Simulation summary

orthorhombic magnesium tin nitride; r2SCAN; slope of E_g versus pressure: 29.9 meV/GPa; calculated hydrostatic deformation potential of the gap (dE_g/dlnV): -3.97 eV; calculated dE_g^dir/d ln V: -3.97 eV; bulk modulus (K): 133 GPa
TlDySe2 (R-3m), Se vacancy; r2SCAN+rVV10 with HSE06 band edges (remark: further charges may be stable); PL band width W(300 K) for electron capture by the +1 state: 0.31 eV
KLaSi(CN2)4 (P21212); r2SCAN; electron Fröhlich parameter α_e: 7.45; Frohlich coupling strength for holes: 6.93; effective LO phonon energy ħω_LO: 48 meV
MoFeNi14 (P4/mmm); r2SCAN+SOC; Mo orbital moment for magnetization along the a axis: 0.004 μB
KTl2Cl3 (Immm); r2SCAN+rVV10; energy above hull (E_hull): 25 meV/atom; E_coh: 3.14 eV atom⁻¹; density ρ: 4.86 g cm⁻³; E_form (SOC): -1.488 eV atom⁻¹
Sr4RhTi3O12 (C2/m); r2SCAN; rhodium site moment: 0.48 μB
Ba8SrAg2 (C2/m); r2SCAN; total magnetic moment per atom: 0.1 μB/atom
FrRb(O2)2 (C2/m); HSE06; maximum absolute site-projected moment within O spheres: 0.32 μB
C4H4CuN2O4Re (P21/c); r2SCAN+rVV10; heat of formation: -0.5 eV atom⁻¹
SrCu3Sn4O12 (Im-3); r2SCAN; Cu–O nearest-neighbor distance: 1.98 Å; Sn–O nearest-neighbor distance: 2.07 Å; Sr–O nearest-neighbor distance: 2.73 Å
W5N6 (P63/mcm); r2SCAN; r2SCAN BTE mean free path Λ_50 at 50% thermal conductivity accumulation at 300 K: 120.6 nm; Γ_4ph/Γ_total of heat-carrying phonons at 300 K (r2SCAN, BTE): 6.3 %
KLiTl2Cl8 (I-4); HSE06; calculated smallest direct band-gap energy E_g,dir: 3.34 eV; calculated band-gap energy (incl. SOC): 3.33 eV; calculated E_g^dir (with SOC): 3.33 eV
Sn3As2S6 (P-3), electron carriers; HSE06+SOC; maximum power factor per unit relaxation time (PF/τ) at 300 K: 34 ×10¹⁰ W/(m K² s); maximum power factor per unit relaxation time (PF/τ) at 600 K: 73 ×10¹⁰ W/(m K² s); maximum power factor per unit relaxation time (PF/τ) at 900 K: 99 ×10¹⁰ W/(m K² s)
Ba2NbIrO6 (Fm-3m); SevenNet-l3i5 (machine-learned potential); lowest ω_opt(Γ) (< 0 if imaginary): 106.5 cm⁻¹
Ti6RuZn5 (Cmmm); r2SCAN; density of states at the Fermi level: 0.21 per eV per atom
ScSi2 (scandium disilicide) (Cmcm); HSE06; heat of formation: -0.5 eV atom⁻¹
Y5In (Cmmm); r2SCAN; shortest Y–Y bond length: 3.44 Å; Y–In nearest-neighbor distance: 3.45 Å
B4N3P (Pm); r2SCANh; calculated E_g^dir: 2.561 eV
K4BeP14 (P1); LAK; density ρ: 1.94 g cm⁻³; decomposition energy ΔE_d (compound minus competing phases): 49 meV/atom
Pt5SnSi (P4/mmm), (001) surface, ending in PtSn over 2 Pt and, on the other side, ending in 2 Pt over Si; r2SCAN; average surface formation energy: 1.68 J m⁻²; directionally averaged mean tensile surface stress f: 3.6 N/m
Fe4Pt4Pd2MnNi5 (P2/m); PBEsol; average distance d_avg from Ni to the 12 nearest atoms: 2.616 Å; average distance d_avg from Mn to the 12 nearest atoms: 2.647 Å
Ca4CdPb2 (R-3m); r2SCAN; volume: 32 Å^3/atom
Ca2STe (R-3m); r2SCAN (remark: without LO-TO splitting); highest Γ-point phonon frequency: 249 cm⁻¹
Ru2TiGe (Fm-3m); r2SCAN; average partial charge on ruthenium by Bader partitioning: -0.78 e; average partial charge on titanium by Bader partitioning: 1.46 e; average partial charge on germanium by Bader partitioning: 0.10 e
Mg12Ga6Al (R-3); r2SCAN; CIELAB lightness L*: 94; a*: 0.00; b* value: 0.00; C*_ab: 0.00
defect stannite zinc indium selenide (I-42m); r2SCAN+rVV10; average partial charge on zinc by Bader partitioning: 0.80 e; average partial charge on indium by Bader partitioning: 1.13 e; average partial charge on selenium by Bader partitioning: -0.76 e
CaPb2 (R-3m); AM05; DOS near E_F (about ±0.2 eV): 0.235 states/eV per atom; Fermi-surface average of v_F: 5.092 10⁵ m/s
ilmenite-type magnesium metatitanate, oxygen self-interstitial; r2SCAN with HSE06 band edges (remark: further charges may be stable); trap level E_t − E_v (0/2-): 3.49 eV; trap depth E_c − E_t (0/2-): 1.82 eV
Ti2Co7 (Fmmm); PBEsol; lattice parameter along the a axis: 4.385 Å; lattice constant b: 8.112 Å; c: 11.58 Å; density ρ: 8.198 g cm⁻³; avg. NN distance r_NN: 2.317 Å
NaCu2UBr8 (P-1); r2SCAN+U; hole effective mass at 4° from the a axis: 1.6 m0; hole effective mass at 3° from [01−1]: 11 m0
TmMnGe (P-62m); r2SCAN; absorptive part of the interband relative permittivity at 3 eV: 12; absorptive part of the interband relative permittivity at 5 eV: 9.2
GaN (gallium(III) nitride), hydrogen interstitial defect paired with oxygen incorporated on the nitrogen sublattice; HSE06; complex binding energy (energy released on pairing) for O_N[+] + H_i[+] -> (O_N–H_i)[2+]: -0.52 eV; complex binding energy (energy released on pairing) for O_N[+] + H_i[-] -> (O_N–H_i)[0]: 0.96 eV